Calculated properties

PBE predicts that MnFe in #123 (remark: doubtful) has a cell volume of 20.92 Å³ and a number of formula units Z of 1.

SevenNet-0 (machine-learned potential) gives Ca5Sb2OTe in #123 a cell volume (9 atoms) of 249.5 Å³ and a volume per atom of 27.72 Å³.

r2SCAN gives SrCaO(O2) in #129 a cell volume of 140.3 Å³, a number of formula units Z of 2 and a volume per atom of 14.03 Å³.

MACE-MPA-0 (machine-learned potential) gives NbWAl10 in #149 a cell volume of 185.1 Å³ and a number of formula units Z of 1.

r2SCAN gives V6SiC4 in #194 a cell volume (22 atoms) of 225.9 Å³.

MACE-MPA-0 (machine-learned potential) predicts that ZrTaC2 in #166 has a cell volume (hexagonal axes, Z = 3) of 144.2 Å³.

PBEsol predicts that GaAlP2 in #10 has a cell volume of 164.9 Å³ and a number of formula units Z of 2.

r2SCAN predicts that Hf2SnV5S12 in #2 has a cell volume of 408.0 Å³ and a number of formula units Z of 1.

r2SCAN predicts that YThCo3 in #71 has a cell volume (Z = 4) of 403.4 Å³ and a volume per atom of 20.17 Å³.

r2SCAN+rVV10 gives Sb2Te2S in #166 a cell volume (hexagonal axes, Z = 3) of 451.5 Å³ and a volume per atom of 30.10 Å³.

PBE gives TiCo in #129 a cell volume (4 atoms) of 54.59 Å³ and a volume per atom of 13.65 Å³.

r2SCAN gives ZnAl3SnAs5 in #21 a cell volume (Z = 4) of 954.8 Å³.

r2SCAN predicts that γ-trilithium phosphate has a cell volume of 312.1 Å³, a number of formula units Z of 4 and a volume per atom of 9.754 Å³.

r2SCAN gives ZrSiO4 (zirconium orthosilicate) in #216 a cell volume (Z = 4) of 560.7 Å³.

PET-OMat-S (machine-learned potential) predicts that palladosilicide (palladium silicide) has a cell volume of 129.7 Å³ and a number of formula units Z of 3.

r2SCAN+rVV10 predicts that TiNiCuAl in #186 has a cell volume of 106.7 Å³ and a number of formula units Z of 2.